Simulation summary

Calculations on Mg2SSe (space group #156) with PBE+D3(BJ) yield a conventional cell volume of 196.3 Å³ and a number of formula units Z of 2.